{"compound": "rock-salt hafnium nitride", "method": "WC", "unit cell volume (8 atoms) [Å³]": 91.90}
{"compound": "Ga3InSe2S2", "space_group": "Cm", "method": "PET-MAD-S 1.6+D3(BJ) (machine-learned potential)", "unit cell volume [Å³]": 385.6, "number of atoms in the cell": 16}
{"compound": "V2RhPd", "space_group": "P4/mmm", "method": "HSE", "unit cell volume [Å³]": 53.91, "number of formula units Z": 1}
{"compound": "Sc4Sb3S", "space_group": "Cmmm", "method": "r²SCAN", "unit cell volume [Å³]": 376.3, "number of atoms in the cell": 16}
{"compound": "YbNbO4", "space_group": "I41/amd", "method": "TPSS", "unit cell volume [Å³]": 339.5, "number of formula units Z": 4, "volume per atom [Å³]": 14.15}
{"compound": "InBAs2", "space_group": "P3m1", "method": "r²SCAN", "unit cell volume (Z = 2) [Å³]": 165.2}
{"compound": "Ta4N5", "space_group": "I4/m", "method": "r2SCAN+rVV10", "unit cell volume [Å³]": 199.8, "number of atoms in the cell": 18, "volume per atom [Å³]": 11.10}
{"compound": "ScHfCu", "space_group": "P4/nmm", "method": "r²SCAN", "unit cell volume (6 atoms) [Å³]": 114.9, "volume per atom [Å³]": 19.15}